| compound | symmetry | system | experimental value | theory | remark | result |
|---|---|---|---|---|---|---|
| chalcopyrite CuGaSe2 | I-42d | - | density 5.56 g/cm³ (chalcopyrite), cohesive energy 3.456 eV per atom (heat of atomization) | r²SCAN | - | theoretical density 5.55 g/cm^3; decomposition energy (negative if stable) -43 meV/atom; crystal binding energy relative to isolated atoms 3.52 eV atom⁻¹ |
| Sr3PtAg | P2_1/c | - | - | r²SCAN | - | average Bader charge of Sr 1.18 e; average Bader charge of Pt -1.95 e; average Bader charge of Ag -1.59 e |
| LaCuGa | C2/m | - | - | r²SCAN | - | L* (CIELAB colour) 79; CIELAB a* -1; CIELAB b* 0.00; CIE 1976 a,b chroma 1 |
| Ba3ZnRu2O9 | P-3m1 | - | - | r²SCAN | - | VB1–VB2 splitting in the spin channel of the VBM 0.02 eV |
| β-gallium sesquioxide | C2/m | Mg on the Ga site complexed with Hf on the Ga site | - | HSE06 | - | complex binding energy for Fermi level at the host's own trapped hole's level (energy cost of separating the pair) 0.09 eV; complex binding energy for E_F at midgap (energy cost of separating the pair) 0.56 eV; complex binding energy for E_F at the CBM (energy cost of separating the pair) 0.56 eV; complex binding energy for neutral pair from neutral constituents (energy cost of separating the pair) 3.95 eV |
| LiGeNbO5 | Pnma | - | - | r²SCAN | - | enthalpy of formation -2.42 eV atom⁻¹ |
| Cs2RuCl2Br4 | I4/mmm | - | - | LAK | - | max. atomic spin moment m_s 1.604 Bohr magnetons |
| SrPtSnSi2 | I4mm | - | - | r²SCAN | - | density of states at the Fermi energy 0.33 per eV per atom |
| yttrium orthoborate | Pnma | - | - | r²SCAN | - | electron band mass 0.73 m0 |
| KCd2F5(1 0 0) slab | Immm | 7.0 Å film | - | r2SCAN+D3(BJ)-ATM | - | VBM depth below vacuum 7.42 eV |
| Ce2HfSe5 | Pnma | - | - | r2SCAN shifted to the HSE06 gap | - | calculated absorption onset energy minus bandgap 0.13 eV; direct-transition absorption onset at α = 10 × 10⁴ cm⁻¹ 2.73 eV; linear absorption coefficient (direct transitions, 589 nm) 1.8 per μm; ideal solar conversion efficiency of a 0.5 micron thick PV cell without phonon-assisted absorption 28.2 % |
| 4H-SiC | P63mc | interstitial Fe, in the growth that favours it most | - | r2SCAN with HSE06 band edges | - | E_f(q = +2, E_F = E_VBM) 2.66 eV; E_f(q = +1, E_F = E_VBM) 3.98 eV; E_f(q = 0, E_F = E_VBM) 5.68 eV; E_f(q = -1, E_F = E_VBM) 8.13 eV; E_f(q = -2, E_F = E_VBM) 10.88 eV |
| luzonite-type In0.25Ga0.75As | - | Mg on the Ga site | - | r2SCAN+rVV10 with HSE06 band edges | - | charge-state transition level (0/-1) referenced to the VBM 0.03 eV; charge-state transition level (0/-1) under the CBM 0.97 eV |
| Pt6Ga8Ge | R-3 | - | - | r²SCAN | - | real permittivity ε′ at 633 nm 5.0; imaginary part of the relative permittivity at 633 nm 25 |
| amorphous C51H49 at 1.626 g/cm³ | - | - | - | r2SCAN+rVV10 | a learned potential made the glass | κ_min (Cahill-Pohl, 300 K) 1.7 W/(m·K); high-temperature minimum thermal conductivity (Cahill model) 2.5 W/(m·K); v_L 8.03 km s⁻¹; shear-wave velocity V_S 4.05 km s⁻¹ |
| indium trifluoride | R-3c | - | band gap 8.2 eV | r²SCAN | - | calculated E_gap 5.13 eV |